At the DFT (PBEsol) level, Ti$_3$MoGe$_8$ (Pm, monoclinic) shows a unit cell volume (12 atoms) of 194.6 Å³.
At the DFT (PBE) level, ordered In$_{0.25}$Al$_{0.25}$Ga$_{0.5}$P (Cm, monoclinic) shows a unit-cell volume of 354.7 Å³ and a number of atoms in the cell of 16.